DFT results

crystal & symmetry & case & theory & result \\
\hline
C$_{14}$H$_{12}$MnN$_2$O$_4$S & P$\bar{1}$, #2 & - & r2SCAN+rVV10 & C11 20.6 GPa; C12 14.7 GPa; C13 8.8 GPa; C22 29.9 GPa; C23 10.7 GPa; C33 45.3 GPa \\
C$_7$H$_3$ClN$_2$O$_2$ & P$\bar{1}$, #2 & uniaxial strain ε = +1.6% along [010] & r2SCAN+D3(BJ) & elastic strain energy 0.024 meV/atom; uniaxial stress (+ tensile, − compressive) 0.042 GPa \\
intermetallic Pd$_7$Bi$_2$ & P4$_2$/mnm, #136 & - & r²SCAN & mean Pd Bader volume 16.5 Å3; mean Bi Bader volume 18.8 Å3 \\
Nd$_2$BC & C2/m, #12 & - & r2SCAN+rVV10 & C11 63.0 GPa; C12 26.4 GPa; C13 23.6 GPa; C22 108 GPa; C23 25.1 GPa; C33 183 GPa \\
intermetallic Zr$_2$CoPd & C2/m, #12 & - & r²SCAN & C11 240 GPa; C12 91.5 GPa; C13 107 GPa; C22 187 GPa; C23 103 GPa; C33 230 GPa \\
silver technetium iodide (Ag$_2$TcI$_6$) & R$\bar{3}$, #148 & - & HSE & calculated band gap 1.3 eV \\
PbHf$_{0.75}$Zr$_{0.25}$O$_3$ & Pbam, #55 & random substitutional alloy & r²SCAN & enthalpy of mixing 0.2 meV/atom; Ω (regular solution model) 0.005 eV per shared site; volumetric mass density 9.66 g/cc; relative excess volume V^E/V$_{Vegard}$ 0.0 % \\
intermetallic Li$_2$La$_3$Pb$_4$ & C2/m, #12 & - & r²SCAN & average Bader charge of Li 0.84 e; average Bader charge of La 1.37 e; average Bader charge of Pb -1.45 e \\
gillespite II (BaFeSi$_4$O$_{10}$) & - & T = 300 K & r2SCAN+U & C$_V$ 1.92 MJ/(m³ K) \\
Ta2TiVO8 & Cmmm & - & GGA-PBEsol & volume 11 Å^3/atom \\
intermetallic Fe$_{14}$CoAl & Cmmm, #65 & - & r2SCAN + spin-orbit coupling & m$_{orb}$(Co) for M ∥ c 0.065 Bohr magnetons; orbital magnetic moment of cobalt with spins along the a axis 0.065 Bohr magnetons \\
intermetallic Mg$_6$AuIn & P4/mmm, #123 & - & r²SCAN & Au 5d contribution to N(E$_F$) in states per eV per Au atom 0.054; In 5s contribution to N(E$_F$) in states per eV per In atom 0.054; In 5p contribution to N(E$_F$) in states per eV per In atom 0.53 \\